{"formula": "tetragonal YSi2(001) grown on cubic ZrRh3(100)", "xc": "r2SCAN+rVV10", "work of separation [J/m²]": 6.15, "shortest distance across [Å]": 2.29, "contact potential [eV]": -0.33}
{"formula": "Ti2In", "sg": "P-3m1", "case": "(0001) surface", "xc": "r2SCAN", "surface energy [J/m²]": 1.69}
{"formula": "tetragonal Cu2HgO4", "sg": "I41/a", "case": "Li substituting for Hg, in equilibrium with the phases into which the crystal would decompose", "xc": "r2SCAN with HSE06 band edges", "remark": "further charges may be stable", "formation energy with Fermi level at valence band top (charge +1) [eV]": 1.40, "formation energy with Fermi level at valence band top (charge -1) [eV]": 2.24}
{"formula": "1T-CoSe2", "case": "ultrathin sheet, 1 layer", "xc": "LDA", "formation energy [eV per atom]": -0.25}
{"formula": "Rb2NbSe2S", "sg": "C2/m", "xc": "r2SCAN+rVV10", "electron mass (at 14° from [101]) [m_e]": 0.99, "electron mass (along b) [m_e]": 2.5, "electron mass (at 9° from [10−1]) [m_e]": 2.6}
{"formula": "trigonal SrIr2O6", "sg": "P-31m", "xc": "r2SCAN and PBEsol+U", "strongest infrared line [cm-1]": 576, "strongest infrared line's intensity [km/mol]": 2383, "total infrared intensity [km/mol]": 5007, "highest polar longitudinal frequency [cm-1]": 601}
{"formula": "cubic V2WOs", "sg": "Fm-3m", "xc": "r2SCAN", "theoretical band gap with spin-orbit coupling [eV]": 0.00}
{"formula": "trigonal SrCd2Sb2", "sg": "P-3m1", "xc": "r2SCAN+SOC", "remark": "The undoped crystal's own electrons and holes change the coefficient by 10 μV/K or more up to 10¹⁸ per cm³ at 300 K, up to 10¹⁹ at 600 K and up to 10¹⁹ at 900 K, and the second set's often at heavier doping and lower temperature too. Those values, of which some even have their sign reversed, hang on the gap, and on giving electrons and holes the same relaxation time. r2SCAN usually makes a gap too narrow. HSE06 gives these bands a gap of 0.40 eV", "undoped carriers of each sign (300 K) [per cm³]": 1.1e+17, "undoped carriers of each sign (600 K) [per cm³]": 2.4e+18, "undoped carriers of each sign (900 K) [per cm³]": 8.9e+18}